DFT results

BaHf4Te8 in R-3m
functional: DFT-HSE06
calculated fundamental gap including spin–orbit effects: 0.00 eV

potassium hafnium fluoride (K6HfF12) in #148
functional: DFT-r2SCAN
calculated fundamental gap including spin–orbit effects: 0.00 eV

NaTi3Bi5 in P6/mmm
functional: r2SCAN+rVV10
calculated fundamental gap including spin–orbit effects: 0.00 eV

potassium mercury fluoride (KHg2F8) in #2
functional: DFT-r2SCAN
calculated fundamental gap including spin–orbit effects: 0.00 eV